r2SCAN meta-GGA run on non-crystalline Si0.3333O0.6667, Te-for-Si substitution, average over substitution sites, Fermi energy at E_v, relative to trigonal tellurium and elemental silicon (remark: the same calculation in HSE06 failed its lab check; a learned potential made the glass) finished: formation energy E^f[X^q] at q = +2 = 6.88 eV, formation energy E^f[X^q] at q = +1 = 6.25 eV, formation energy E^f[X^q] at q = 0 = 6.68 eV, formation energy E^f[X^q] at q = -1 = 11.52 eV
r2SCAN+rVV10 run on Ba3Pt4Sb4 (space group Immm, orthorhombic) finished: electronic density of states N(E_F) with SO coupling = 0.36 per eV per atom
HSE06 + SOC run on ScH3 (space group Fm-3m, cubic) finished: 300 K thermoelectric power (TEP) without doping = -8 μV K⁻¹, 600 K thermoelectric power (TEP) without doping = -13 μV K⁻¹, 900 K thermoelectric power (TEP) without doping = -17 μV K⁻¹
r2SCAN+rVV10 run on In3Ga2Bi4 (space group C2/m) finished: interband contribution to ε_2 at 0.5 eV = 133, interband contribution to ε_2 at 0.75 eV = 81, interband contribution to ε_2 at 1 eV = 70, interband contribution to ε_2 at 1.25 eV = 59, interband contribution to ε_2 at 1.5 eV = 45, interband contribution to ε_2 at 2 eV = 32
PET-OMAD-S (machine-learned potential) run on NbW4Mo (space group C2/m, monoclinic), under 4 GPa pressure finished: V/N = 15.7 Å³/atom
r2SCAN meta-GGA run on TiNb3S4Se4 (space group P3m1, trigonal) finished: magnetization M = 0.20 μB/atom
HSE06 hybrid DFT run on Bi4As2S3 (space group P-3m1, trigonal) finished: calculated band gap = 0.91 eV
r2SCAN+rVV10 run on KTlIn2I4 (space group P2/m, monoclinic) finished: K-site V_zz = -0.058 ×10²¹ V/m², K quadrupolar asymmetry parameter η_Q = 0.26, K quadrupolar coupling magnitude = 0.084 MHz, max. NQR freq. (K) = 0.043 MHz, Tl-site V_zz = 0.24 ×10²¹ V/m², Tl quadrupolar asymmetry parameter η_Q = 0.98
HSE06 hybrid DFT run on Ra2YbB6O12 (space group R-3) finished: calculated band gap = 1.54 eV
r2SCAN + SOC run on chernovite-(Y) (YAsO4), electron transport finished: maximum power factor divided by relaxation time at 900 K with a Seebeck coefficient magnitude of at least 100 μV/K = 14 ×10¹⁰ W/(m K² s)
DFT (PBEsol) run on TiHfMoC3 (space group Imm2, orthorhombic) finished: lowest q = 0 optical phonon frequency ν_opt (minus sign if imaginary) = 154.5 cm-1
r2SCAN meta-GGA run on Sr2PbZrO6 (space group P21/c) finished: phonon cutoff frequency = 713 cm-1, arithmetic mean of the phonon frequencies = 284 cm-1, Debye temperature from the mean phonon frequency = 545 K, largest phonon DOS gap = 101 cm-1, zero-point energy = 52.8 meV per atom, c_v at 298 K = 0.365 J g⁻¹ K⁻¹
r2SCAN meta-GGA run on Li3LuAs2 (space group P-3m1, trigonal) finished: m_e* = 0.36 m0
DFT (PBEsol) run on CoPdNi2 (space group R3m, rhombohedral), +1.2% isotropic strain within the (0001) plane finished: magnetization M = 0.87 μB/atom
r2SCAN meta-GGA run on ThRhGa (space group P-62m) finished: F_vib including zero-point energy at 50 K = 20 meV per atom, F_vib including zero-point energy at 100 K = 14 meV per atom, F_vib including zero-point energy at 200 K = -12 meV per atom, F_vib including zero-point energy at 298 K = -49 meV per atom, F_vib including zero-point energy at 600 K = -210 meV per atom, F_vib including zero-point energy at 1000 K = -482 meV per atom
r2SCAN+U run on InCrF6 (space group R-3, rhombohedral) finished: saturation magnetization = 0.33 T